CuIrAl4 in P4/mmm, m/n superlattice, m = 1, n = 1
functional: LDA
density of states within about 0.4 eV of the Fermi level: 0.406 states/eV per atom

Ni8Ir2Zn in C2/m
functional: r²SCAN with spin–orbit coupling
magnetic anisotropy constant: 2.63 MJ/m³
magnetic anisotropy energy: 0.21 meV per magnetic atom
magnetic anisotropy field: 11 T
magnetic hardness parameter: 3.15
bound on the energy product: 66 kJ/m³
spin magnetisation: 0.58 T

AuAsTe in Pca2_1
functional: r²SCAN with spin–orbit coupling
remark: The undoped crystal's own electrons and holes change the coefficient by 10 μV/K or more up to 10¹⁸ per cm³ at 600 K and up to 10¹⁹ at 900 K, and the second set's often at heavier doping and lower temperature too. Those values, of which some even have their sign reversed, hang on the gap, and on giving electrons and holes the same relaxation time. r2SCAN usually makes a gap too narrow. HSE06 gives these bands a gap of 0.72 eV
undoped conductivity over relaxation time (300 K): 0.00016 ×10¹⁸ per Ω m s
undoped conductivity over relaxation time (600 K): 0.068 ×10¹⁸ per Ω m s
undoped conductivity over relaxation time (900 K): 0.65 ×10¹⁸ per Ω m s

ZrNbSi in I4/mmm
functional: r2SCAN
interband ε2 (0.5 eV): 46
interband ε2 (0.75 eV): 36
interband ε2 (1 eV): 34
interband ε2 (1.25 eV): 31
interband ε2 (1.5 eV): 28
interband ε2 (2 eV): 25